fluorite-type magnesium fluoride (Fm-3m)
functional: r2SCAN
volume of the unit cell: 119.3 Å³
number of atoms in the cell: 12